First-principles data

[PBE+D3(BJ)] Al2B2N2SbAs (space group Pmm2): conventional cell volume = 131.0 Å³, number of atoms in the cell = 8
[PET-OMat-S+D3(BJ) (machine-learned potential)] wurtzite BP: conventional cell volume (Z = 2) = 45.78 Å³
[MACE-MPA-0 (machine-learned potential)] Pd4ScCa2Ge3 (space group P-4m2): conventional cell volume = 197.1 Å³, number of formula units Z = 1
[r2SCAN meta-GGA] La2SiGeO7 (space group Cm): conventional cell volume (Z = 2) = 335.5 Å³, volume per atom = 15.25 Å³
[PET-OMAD-S (machine-learned potential)] In3AlCdMgS8 (space group R3m): conventional cell volume (hexagonal axes) = 907.7 Å³, number of atoms in the cell = 42, volume per atom = 21.61 Å³
[MACE-MPA-0 (machine-learned potential)] TaYBa2O6 (space group C2/m): conventional cell volume (20 atoms) = 311.3 Å³
[r2SCAN meta-GGA] Ti2Pd3Au (space group P4mm): conventional cell volume (6 atoms) = 93.60 Å³, volume per atom = 15.60 Å³
[r2SCAN meta-GGA] HgCd4S5 (space group I-4m2): conventional cell volume = 510.2 Å³, number of atoms in the cell = 20
[DFT (PBEsol)] MoHf2 (space group Cmcm): conventional cell volume (12 atoms) = 229.6 Å³, volume per atom = 19.13 Å³
[MACE-MPA-0 (machine-learned potential)] AgCo2Sb4 (space group C2/m): conventional cell volume = 289.0 Å³, number of formula units Z = 2, volume per atom = 20.64 Å³
[DFT (PBEsol)] Zr8N3O2 (space group C2/m): conventional cell volume = 375.7 Å³, number of formula units Z = 2, volume per atom = 14.45 Å³
[PET-OMAD-S (machine-learned potential)] Ni2In-type Rb2S: conventional cell volume = 190.0 Å³, number of atoms in the cell = 6, volume per atom = 31.67 Å³
[HSE06 hybrid DFT] Al2GaIn3AsSb5 (space group P1): conventional cell volume (12 atoms) = 368.9 Å³
[PET-OMat-S (machine-learned potential)] Al7P3Sb4 (space group Imm2): conventional cell volume (Z = 2) = 723.6 Å³
[PET-OMAD-S (machine-learned potential)] CsPbBr3 (space group I4/mcm): conventional cell volume = 781.7 Å³, number of atoms in the cell = 20
[PET-OMat-S (machine-learned potential)] Hf4SeS (space group Amm2): conventional cell volume (12 atoms) = 243.4 Å³
[r2SCAN meta-GGA] CaCu5-type Cu5Y (space group P6/mmm): conventional cell volume = 87.24 Å³, number of formula units Z = 1, volume per atom = 14.54 Å³
[r2SCAN meta-GGA] Zr3C2As (space group P63/mmc): conventional cell volume = 183.7 Å³, number of formula units Z = 2, volume per atom = 15.31 Å³
[r²SCAN+rVV10] N2H7GaF4 (space group C2/m): conventional cell volume (Z = 4) = 437.4 Å³
[r2SCAN meta-GGA] Th3Rh2B2N3 (space group I4/mmm): conventional cell volume (20 atoms) = 288.8 Å³, volume per atom = 14.44 Å³
[r²SCAN+rVV10] RbGaCl3 (space group P21/c): conventional cell volume = 617.0 Å³, number of formula units Z = 4
[MACE-MPA-0 (machine-learned potential)] GaZr4Si (space group I422): conventional cell volume (12 atoms) = 237.4 Å³
[HSE06 hybrid DFT] BaLaScO4 (space group Pnma): conventional cell volume (28 atoms) = 430.1 Å³
[r²SCAN+rVV10] CuScSrTe3 (space group P21/m): conventional cell volume (12 atoms) = 341.9 Å³
[DFT (PBEsol)] NbRe3 (space group Cmmm): conventional cell volume (Z = 2) = 122.0 Å³, volume per atom = 15.25 Å³
[SevenNet-l3i5 (machine-learned potential)] Cd5SnS5Te (space group P3m1): conventional cell volume = 274.5 Å³, number of atoms in the cell = 12
[PBE+D3(BJ)] HgCdSe2 (space group P-4m2): conventional cell volume = 116.5 Å³, number of formula units Z = 1
[DFT (PBEsol)] Zn2Mg3O5 (space group C2/m): conventional cell volume = 189.9 Å³, number of formula units Z = 2
[SCAN] Ga3In3P2As4 (space group P3m1): conventional cell volume = 295.0 Å³, number of formula units Z = 1
[r²SCAN+D3] NiSO4 (space group Cmcm): conventional cell volume (Z = 4) = 251.8 Å³, volume per atom = 10.49 Å³
[r²SCAN+D3(BJ)] CuYP2Te6 (space group P-31c): conventional cell volume (20 atoms) = 606.1 Å³
[r2SCAN meta-GGA] Th2MgRuTl (space group P21/m): conventional cell volume (Z = 2) = 264.7 Å³, volume per atom = 26.47 Å³